DFT results

r2SCAN predicts that B$_2$Fe$_4$Hf [No. 136] has an optical absorption per unit volume of a small spherical particle in water between 400 and 700 nm of 15 μm²/μm³ and an optical absorption per unit volume of a small spherical particle in water between 700 and 1350 nm of 4.6 μm²/μm³.

r2SCAN predicts that AgPtY$_2$ [No. 26] has an optical absorption per unit volume of a small spherical particle in water between 400 and 700 nm of 24 μm²/μm³ and an optical absorption per unit volume of a small spherical particle in water between 700 and 1350 nm of 6.4 μm²/μm³.

r2SCAN predicts that NbPdAu2 [P4/mmm] has an optical absorption per unit volume of a small spherical particle in water between 400 and 700 nm of 13 μm²/μm³ and an optical absorption per unit volume of a small spherical particle in water between 700 and 1350 nm of 3.7 μm²/μm³.

r2SCAN predicts that YSc2Pd2 [P4/mbm] has an optical absorption per unit volume of a small spherical particle in water between 400 and 700 nm of 23 μm²/μm³ and an optical absorption per unit volume of a small spherical particle in water between 700 and 1350 nm of 5.6 μm²/μm³.

r2SCAN gives Ba6O5F [C2/m] an optical absorption per unit volume of a small spherical particle in water between 400 and 700 nm of 0.88 μm²/μm³ and an optical absorption per unit volume of a small spherical particle in water between 700 and 1350 nm of 31 μm²/μm³.

r2SCAN gives Ni$_8$Zn [No. 139] an optical absorption per unit volume of a small spherical particle in water between 400 and 700 nm of 16 μm²/μm³ and an optical absorption per unit volume of a small spherical particle in water between 700 and 1350 nm of 3.6 μm²/μm³.

r2SCAN gives Ge$_3$LaMn [No. 194] an optical absorption per unit volume of a small spherical particle in water between 400 and 700 nm of 12 μm²/μm³ and an optical absorption per unit volume of a small spherical particle in water between 700 and 1350 nm of 5.0 μm²/μm³.

r2SCAN gives CuLaSi$_2$Zn [No. 119] an optical absorption per unit volume of a small spherical particle in water between 400 and 700 nm of 12 μm²/μm³ and an optical absorption per unit volume of a small spherical particle in water between 700 and 1350 nm of 5.3 μm²/μm³.

r2SCAN predicts that Ge$_6$Lu$_4$Zn$_5$ [No. 36] has an optical absorption per unit volume of a small spherical particle in water between 400 and 700 nm of 8.8 μm²/μm³ and an optical absorption per unit volume of a small spherical particle in water between 700 and 1350 nm of 3.6 μm²/μm³.

r2SCAN gives Pd$_5$Pt$_6$Sc [No. 71] an optical absorption per unit volume of a small spherical particle in water between 400 and 700 nm of 14 μm²/μm³ and an optical absorption per unit volume of a small spherical particle in water between 700 and 1350 nm of 2.8 μm²/μm³.

r2SCAN gives Ni9InSi2 [P4/mmm] an optical absorption per unit volume of a small spherical particle in water between 400 and 700 nm of 18 μm²/μm³ and an optical absorption per unit volume of a small spherical particle in water between 700 and 1350 nm of 2.7 μm²/μm³.

r2SCAN predicts that Co$_4$MgZn$_8$ [No. 139] has an optical absorption per unit volume of a small spherical particle in water between 400 and 700 nm of 15 μm²/μm³ and an optical absorption per unit volume of a small spherical particle in water between 700 and 1350 nm of 5.6 μm²/μm³.

r2SCAN gives AlCa$_2$Pd$_4$Sn$_3$ [No. 115] an optical absorption per unit volume of a small spherical particle in water between 400 and 700 nm of 35 μm²/μm³ and an optical absorption per unit volume of a small spherical particle in water between 700 and 1350 nm of 5.0 μm²/μm³.

r2SCAN gives As$_3$NiSr$_2$ [No. 69] an optical absorption per unit volume of a small spherical particle in water between 400 and 700 nm of 17 μm²/μm³ and an optical absorption per unit volume of a small spherical particle in water between 700 and 1350 nm of 5.9 μm²/μm³.

r2SCAN gives Ni8Si [I4/mmm] an optical absorption per unit volume of a small spherical particle in water between 400 and 700 nm of 16 μm²/μm³ and an optical absorption per unit volume of a small spherical particle in water between 700 and 1350 nm of 3.6 μm²/μm³.

r2SCAN predicts that AgAl$_4$Mg [No. 12] has an optical absorption per unit volume of a small spherical particle in water between 400 and 700 nm of 5.8 μm²/μm³ and an optical absorption per unit volume of a small spherical particle in water between 700 and 1350 nm of 1.9 μm²/μm³.